{"formula": "Cs2PdAuO4", "sg": "Amm2", "xc": "r2SCAN meta-GGA", "average electron effective mass [m0]": 3.90}
{"formula": "calcium pyroantimonate", "sg": "C2/m", "xc": "DFT-LDA", "average electron effective mass [m0]": 0.47}